First-principles data

According to r²SCAN, Be2Mg2Se3Te (space group #160) has a volume of the conventional unit cell (hexagonal axes) of 555.8 Å³, a number of atoms in the cell of 24 and a volume per atom of 23.16 Å³.
According to GGA-PBE, Cd2MgS2Se (space group #44) has a volume of the unit cell (12 atoms) of 315.1 Å³ and a volume per atom of 26.26 Å³.
According to GGA-PBE, CoNiO2 (space group R-3m) has a cell volume V (hexagonal axes) of 111.2 Å³ and a number of atoms in the cell of 12.
According to r²SCAN, Na5RuO5 (space group #12) has a unit cell volume of 275.7 Å³, a number of atoms in the cell of 22 and a volume per atom of 12.53 Å³.
At the r²SCAN level, K2NaNbO4 (space group #38) shows a unit-cell volume (Z = 2) of 273.6 Å³.
According to optB88-vdW, MnZnSe2 (space group #164) has a unit-cell volume of 80.19 Å³, a number of atoms in the cell of 4 and a volume per atom of 20.05 Å³.
According to GGA-PBE, fcc Rh has a cell volume of 56.68 Å³ and a number of atoms in the cell of 4.
At the HISS level, YAg2In4 (space group #123) shows a unit cell volume of 163.3 Å³ and a number of formula units Z of 1.